Simulation summary

orthorhombic OsB2 (Pmmn) by BEEF-vdW → unit cell volume (6 atoms) 55.56 Å³
rhombohedral InSCl (No. 160) by vdW-DF3-opt1 → unit cell volume (hexagonal axes) 242.9 Å³, number of atoms in the cell 9
orthorhombic Cr₃C₂ (No. 63) by HSE → unit cell volume (Z = 4) 171.3 Å³, volume per atom 8.566 Å³
hexagonal Ti₂Mn₃Ru (No. 194) by r²SCAN → unit cell volume (Z = 2) 169.6 Å³
K2Cd3SnP4 (Cm) by HSEsol → unit cell volume (20 atoms) 505.0 Å³
monoclinic Ag₂CdSiTe₂Se₂ (No. 5) by r2SCAN+rVV10 → unit cell volume (16 atoms) 449.9 Å³
orthorhombic Cu₃Se₂S (No. 63) by r²SCAN → unit cell volume 444.2 Å³, number of formula units Z 4
Ga2AlSbAs2 (P3m1) by PET-OMAD-S (machine-learned potential) → unit cell volume (Z = 1) 147.9 Å³
orthorhombic BaPdSe₂ (No. 63) by r²SCAN → unit cell volume 460.3 Å³, number of atoms in the cell 16
orthorhombic Si₂GeO₆ (No. 21) by r²SCAN → unit cell volume (Z = 2) 261.4 Å³
monoclinic Se₅S (No. 5) by r²SCAN → unit cell volume (12 atoms) 348.4 Å³
monoclinic Ca₆S₅Se (No. 12) by r2SCAN+D3(BJ)-ATM → unit cell volume 557.7 Å³, number of formula units Z 2
Mg2Ta2Os3Pt (P42/mcm) by GGA-PBE → unit cell volume 252.2 Å³, number of atoms in the cell 16
tetragonal CdVO₃ (No. 99) by GGA-PBEsol → unit cell volume 59.72 Å³, number of formula units Z 1
monoclinic Ti₂ZrC (No. 12) by rev-vdW-DF2 → unit cell volume 123.3 Å³, number of formula units Z 2
monoclinic Mg₂HgZnS₄ (No. 8) by PET-OMat-S (machine-learned potential) → unit cell volume 371.2 Å³, number of formula units Z 2